CrIr₅ in P4/mmm, no. 123, (110) face, 7.6 Å slab / EV93 / computed band gap 0.00 eV